Calculations on electron carriers in monoclinic MgCd$_2$O$_3$ in No. 9 with HSE06 + spin-orbit coupling yield a maximum PF/τ at 300 K of 2.1 ×10¹⁰ W/(m K² s), a maximum PF/τ at 600 K of 5.8 ×10¹⁰ W/(m K² s) and a maximum PF/τ at 900 K of 10 ×10¹⁰ W/(m K² s). With HSE06 + spin-orbit coupling, we obtain for p-type conduction in monoclinic Bi$_2$OF$_4$ in No. 15 a maximum PF/τ at 300 K of 11 ×10¹⁰ W/(m K² s), a maximum PF/τ at 600 K of 16 ×10¹⁰ W/(m K² s) and a maximum PF/τ at 900 K of 18 ×10¹⁰ W/(m K² s). With r²SCAN + spin-orbit coupling, we obtain for p-type conduction in tetragonal BaY$_2$PdO$_5$ in No. 127 a maximum PF/τ at 300 K of 29 ×10¹⁰ W/(m K² s), a maximum PF/τ at 600 K of 41 ×10¹⁰ W/(m K² s) and a maximum PF/τ at 900 K of 43 ×10¹⁰ W/(m K² s). Calculations on p-type conduction in Sr₂CoTaO₆ in Fm3̄m, cubic with r²SCAN+U + spin-orbit coupling yield a maximum PF/τ at 300 K of 34 ×10¹⁰ W/(m K² s), a maximum PF/τ at 600 K of 64 ×10¹⁰ W/(m K² s) and a maximum PF/τ at 900 K of 74 ×10¹⁰ W/(m K² s). With r²SCAN + spin-orbit coupling, we obtain for electrons in Lu2ZrO5 in Cmcm a maximum PF/τ at 300 K of 4.1 ×10¹⁰ W/(m K² s), a maximum PF/τ at 600 K of 14 ×10¹⁰ W/(m K² s) and a maximum PF/τ at 900 K of 25 ×10¹⁰ W/(m K² s). With HSE06 + spin-orbit coupling, we obtain for electrons in HgZnSe2 in P-4m2 a maximum PF/τ at 300 K of 1.1 ×10¹⁰ W/(m K² s), a maximum PF/τ at 600 K of 2.9 ×10¹⁰ W/(m K² s) and a maximum PF/τ at 900 K of 5.3 ×10¹⁰ W/(m K² s). Calculations on p-type conduction in trigonal Hg$_2$ZnS$_3$ in No. 156 with r²SCAN + spin-orbit coupling (remark: The undoped crystal's own electrons and holes change the coefficient by 10 μV/K or more up to 10¹⁹ per cm³ at 600 K and up to 10¹⁹ at 900 K, and the second set's often at heavier doping and lower temperature too. Those values, of which some even have their sign reversed, hang on the gap, and on giving electrons and holes the same relaxation time. r2SCAN usually makes a gap too narrow. HSE06 gives these bands a gap of 0.97 eV) yield a maximum PF/τ at 300 K of 9.2 ×10¹⁰ W/(m K² s), a maximum PF/τ at 600 K of 20 ×10¹⁰ W/(m K² s) and a maximum PF/τ at 900 K of 33 ×10¹⁰ W/(m K² s). Calculations on electrons in Cs2PdI2Br4 in I4/mmm with r²SCAN + spin-orbit coupling (remark: The undoped crystal's own electrons and holes change the coefficient by 10 μV/K or more up to 10¹⁸ per cm³ at 600 K and up to 10¹⁹ at 900 K, and the second set's often at heavier doping and lower temperature too. Those values hang on the gap, and on giving electrons and holes the same relaxation time. r2SCAN usually makes a gap too narrow. HSE06 gives these bands a gap of 1.02 eV) yield a peak relaxation-time-normalized power factor at 300 K with S at least 100 μV K⁻¹ in absolute value of 12 ×10¹⁰ W/(m K² s). Calculations on p-type conduction in B1 LaP with HSE06 + spin-orbit coupling yield a peak relaxation-time-normalized power factor at 300 K with S at least 100 μV K⁻¹ in absolute value of 5.8 ×10¹⁰ W/(m K² s) and a peak relaxation-time-normalized power factor at 600 K with S at least 100 μV K⁻¹ in absolute value of 52 ×10¹⁰ W/(m K² s). Calculations on p-type conduction in orthorhombic Ag$_2$BiO$_3$ in No. 34 with HSE06 + spin-orbit coupling yield a maximum PF/τ at 300 K of 4.4 ×10¹⁰ W/(m K² s), a maximum PF/τ at 600 K of 12 ×10¹⁰ W/(m K² s) and a maximum PF/τ at 900 K of 20 ×10¹⁰ W/(m K² s). With HSE06 + spin-orbit coupling, we obtain for electron carriers in olivine-type Mg$_2$SiS$_4$ in No. 62 a maximum PF/τ at 600 K of 17 ×10¹⁰ W/(m K² s) and a maximum PF/τ at 900 K of 31 ×10¹⁰ W/(m K² s). With r²SCAN + spin-orbit coupling, we obtain for p-type conduction in cubic Zr$_3$SnO$_8$ in No. 215 a maximum PF/τ at 300 K of 42 ×10¹⁰ W/(m K² s), a maximum PF/τ at 600 K of 57 ×10¹⁰ W/(m K² s) and a maximum PF/τ at 900 K of 62 ×10¹⁰ W/(m K² s). With r²SCAN + spin-orbit coupling, we obtain for electrons in CuAlGeTe4 in I-4 (remark: The undoped crystal's own electrons and holes change the coefficient by 10 μV/K or more up to 10¹⁸ per cm³ at 300 K, up to 10¹⁹ at 600 K and up to 10²⁰ at 900 K, and the second set's often at heavier doping and lower temperature too. Those values, of which some even have their sign reversed, hang on the gap, and on giving electrons and holes the same relaxation time. r2SCAN usually makes a gap too narrow. HSE06 gives these bands a gap of 0.56 eV) a maximum PF/τ at 300 K of 4.4 ×10¹⁰ W/(m K² s), a maximum PF/τ at 600 K of 15 ×10¹⁰ W/(m K² s) and a maximum PF/τ at 900 K of 26 ×10¹⁰ W/(m K² s). With r²SCAN + spin-orbit coupling, we obtain for p-type conduction in cubic Mg$_3$ZnS$_4$ in No. 215 a maximum PF/τ at 300 K of 24 ×10¹⁰ W/(m K² s), a maximum PF/τ at 600 K of 62 ×10¹⁰ W/(m K² s) and a maximum PF/τ at 900 K of 87 ×10¹⁰ W/(m K² s). With HSE06 + spin-orbit coupling, we obtain for electron carriers in maleevite (BaSi$_2$B$_2$O$_8$) a maximum PF/τ at 300 K of 3.0 ×10¹⁰ W/(m K² s), a maximum PF/τ at 600 K of 8.1 ×10¹⁰ W/(m K² s) and a maximum PF/τ at 900 K of 14 ×10¹⁰ W/(m K² s). Calculations on electron carriers in orthorhombic SrAl$_4$O$_7$ in No. 31 with r²SCAN + spin-orbit coupling yield a maximum PF/τ at 300 K of 2.7 ×10¹⁰ W/(m K² s), a maximum PF/τ at 600 K of 7.7 ×10¹⁰ W/(m K² s) and a maximum PF/τ at 900 K of 14 ×10¹⁰ W/(m K² s). With HSE06 + spin-orbit coupling, we obtain for electrons in Ba4ZrTi3O12 in I4mm a maximum PF/τ at 300 K of 9.1 ×10¹⁰ W/(m K² s), a maximum PF/τ at 600 K of 33 ×10¹⁰ W/(m K² s) and a maximum PF/τ at 900 K of 62 ×10¹⁰ W/(m K² s). Calculations on p-type conduction in rhombohedral HgInPSe in No. 160 with r²SCAN + spin-orbit coupling (remark: The undoped crystal's own electrons and holes change the coefficient by 10 μV/K or more up to 10¹⁸ per cm³ at 300 K, up to 10¹⁹ at 600 K and up to 10¹⁹ at 900 K, and the second set's often at heavier doping and lower temperature too. Those values, of which some even have their sign reversed, hang on the gap, and on giving electrons and holes the same relaxation time. r2SCAN usually makes a gap too narrow. HSE06 gives these bands a gap of 0.55 eV) yield a peak relaxation-time-normalized power factor at 300 K with S at least 100 μV K⁻¹ in absolute value of 7.2 ×10¹⁰ W/(m K² s) and a peak relaxation-time-normalized power factor at 600 K with S at least 100 μV K⁻¹ in absolute value of 26 ×10¹⁰ W/(m K² s). Calculations on p-type conduction in tetragonal Zn$_4$TeSe$_2$S in No. 121 with r²SCAN + spin-orbit coupling yield a maximum PF/τ at 300 K of 7.0 ×10¹⁰ W/(m K² s), a maximum PF/τ at 600 K of 23 ×10¹⁰ W/(m K² s) and a maximum PF/τ at 900 K of 45 ×10¹⁰ W/(m K² s). Calculations on p-type conduction in monoclinic Ca$_4$Al$_2$Si$_2$O$_{11}$ in No. 5 with HSE06 + spin-orbit coupling yield a maximum PF/τ at 300 K of 42 ×10¹⁰ W/(m K² s), a maximum PF/τ at 600 K of 57 ×10¹⁰ W/(m K² s) and a maximum PF/τ at 900 K of 62 ×10¹⁰ W/(m K² s). With HSE06 + spin-orbit coupling, we obtain for p-type conduction in rhombohedral BaMg$_2$(AsO$_4$)$_2$ in No. 148 a maximum PF/τ at 300 K of 13 ×10¹⁰ W/(m K² s), a maximum PF/τ at 600 K of 22 ×10¹⁰ W/(m K² s) and a maximum PF/τ at 900 K of 23 ×10¹⁰ W/(m K² s). Calculations on electron carriers in monoclinic Cu$_2$MgSiSe$_3$S in No. 8 with HSE06 + spin-orbit coupling yield a maximum PF/τ at 300 K of 2.6 ×10¹⁰ W/(m K² s), a maximum PF/τ at 600 K of 12 ×10¹⁰ W/(m K² s) and a maximum PF/τ at 900 K of 30 ×10¹⁰ W/(m K² s). Calculations on p-type conduction in orthorhombic Ag$_3$PS$_4$ in No. 31 with HSE06 + spin-orbit coupling yield a maximum PF/τ at 300 K of 5.0 ×10¹⁰ W/(m K² s), a maximum PF/τ at 600 K of 13 ×10¹⁰ W/(m K² s) and a maximum PF/τ at 900 K of 19 ×10¹⁰ W/(m K² s). Calculations on electron carriers in anhydrite (CaSO$_4$) with HSE06 + spin-orbit coupling yield a peak relaxation-time-normalized power factor at 600 K with S at least 100 μV K⁻¹ in absolute value of 8.2 ×10¹⁰ W/(m K² s) and a peak relaxation-time-normalized power factor at 900 K with S at least 100 μV K⁻¹ in absolute value of 16 ×10¹⁰ W/(m K² s). Calculations on holes in CdIn2GeN4 in I-42m with r²SCAN + spin-orbit coupling (remark: The undoped crystal's own electrons and holes change the coefficient by 10 μV/K or more up to 10¹⁹ per cm³ at 600 K and up to 10²⁰ at 900 K, and the second set's often at heavier doping and lower temperature too. Those values, of which some even have their sign reversed, hang on the gap, and on giving electrons and holes the same relaxation time. r2SCAN usually makes a gap too narrow. HSE06 gives these bands a gap of 1.16 eV) yield a maximum PF/τ at 300 K of 42 ×10¹⁰ W/(m K² s), a maximum PF/τ at 600 K of 68 ×10¹⁰ W/(m K² s) and a maximum PF/τ at 900 K of 76 ×10¹⁰ W/(m K² s). With r²SCAN + spin-orbit coupling, we obtain for electron carriers in chalcopyrite LiInTe$_2$ a peak relaxation-time-normalized power factor at 300 K with S at least 100 μV K⁻¹ in absolute value of 7.1 ×10¹⁰ W/(m K² s). With r²SCAN + spin-orbit coupling, we obtain for p-type conduction in cubic CdZrF$_6$ in No. 225 a maximum PF/τ at 300 K of 56 ×10¹⁰ W/(m K² s), a maximum PF/τ at 600 K of 89 ×10¹⁰ W/(m K² s) and a maximum PF/τ at 900 K of 99 ×10¹⁰ W/(m K² s). Calculations on electrons in Na5Zr2F13 in C2/m with r²SCAN + spin-orbit coupling (remark: The electrons are so heavy that they may hop rather than move in bands, which the calculation assumes) yield a maximum PF/τ at 300 K of 9.1 ×10¹⁰ W/(m K² s), a maximum PF/τ at 600 K of 11 ×10¹⁰ W/(m K² s) and a maximum PF/τ at 900 K of 10 ×10¹⁰ W/(m K² s). With r²SCAN + spin-orbit coupling, we obtain for electrons in Ba3Lu2O6 in I4/mmm a maximum PF/τ at 300 K of 5.6 ×10¹⁰ W/(m K² s), a maximum PF/τ at 600 K of 11 ×10¹⁰ W/(m K² s) and a maximum PF/τ at 900 K of 16 ×10¹⁰ W/(m K² s). With r²SCAN + spin-orbit coupling, we obtain for electron carriers in rhombohedral LuBiO$_2$ in No. 166 (remark: The undoped crystal's own electrons and holes change the coefficient by 10 μV/K or more up to 10²¹ per cm³ at 300 K, up to 10²¹ at 600 K and up to 10²¹ at 900 K, and the second set's often at heavier doping and lower temperature too. Those values, of which some even have their sign reversed, hang on the overlap, and on giving electrons and holes the same relaxation time. r2SCAN can close a real gap. HSE06 gives these bands no gap) a maximum PF/τ at 300 K of 0.53 ×10¹⁰ W/(m K² s), a maximum PF/τ at 600 K of 0.13 ×10¹⁰ W/(m K² s) and a maximum PF/τ at 900 K of 0.25 ×10¹⁰ W/(m K² s). Calculations on holes in rock-salt BaO in Fm-3m with HSE06 + spin-orbit coupling yield a maximum PF/τ at 300 K of 29 ×10¹⁰ W/(m K² s), a maximum PF/τ at 600 K of 82 ×10¹⁰ W/(m K² s) and a maximum PF/τ at 900 K of 130 ×10¹⁰ W/(m K² s). With HSE06 + spin-orbit coupling, we obtain for electron carriers in orthorhombic La$_2$PtO$_4$ in No. 64 a maximum PF/τ at 300 K of 9.3 ×10¹⁰ W/(m K² s), a maximum PF/τ at 600 K of 18 ×10¹⁰ W/(m K² s) and a maximum PF/τ at 900 K of 27 ×10¹⁰ W/(m K² s).